First-principles data

BeZnS2 in P3m1, uniaxial strain ∥ [0001]: -1% by rSCAN => hole effective mass (harmonic mean over directions) 0.583 m0, E_strained − E_unstrained 1.016 meV/atom, tension-positive uniaxial stress -1.807 GPa
Li2SrO2 in P-3m1 by r2SCAN => bulk modulus B 84 GPa